r2SCAN run on AmNaBO3 (space group C2/m) finished: site moments (Am) = 6.32 μB
r²SCAN+U run on Na3CoGa3O8 (space group R-3m) finished: site moments (Co) = 1.08 μB
r2SCAN run on silver manganese indium sulfide Ag2Mn2InS6 (space group C2/m) finished: site moments (Ag) = -0.06 μB, site moments (Mn) = 3.60 μB
r2SCAN run on K2AgF4 (space group P21/c) finished: site moments (Ag) = 0.56 μB
r²SCAN+rVV10 run on thallium protactinium vanadium telluride Tl3PaV2Te6 (space group C2/m) finished: site moments (Pa) = 0.49 μB, site moments (V) = 2.55 μB
r2SCAN run on rubidium strontium iridium oxide Rb3Sr3IrO8 (space group R-3m) finished: site moments (Ir) = 0.91 μB
r2SCAN run on TaFeRu2 (space group Fm-3m) finished: site moments (Ta) = -0.03 μB, site moments (Fe) = 3.48 μB, site moments (Ru) = 0.70 μB
r2SCAN run on lanthanum iridium tin hydride LaIrSnH2 (space group P63/mmc) finished: site moments (Ir) = 0.05 μB, site moments (Sn) = 0.03 μB